Computed values

EAM (force field) gives W [Im-3m] an E − E(Pm-3n) of -335.8 meV/atom.